Simulation summary

ordered GaSe0.375S0.625 (Cm, #8) by r²SCAN+D3(BJ) => average distance between Se and its 3 nearest neighbours 2.437 Å, average distance between S and its 3 nearest neighbours 2.338 Å
Hf3TaS2Se6 (P2/m) by r²SCAN+D3(BJ) => average distance between Se and its 3 nearest neighbours 2.641 Å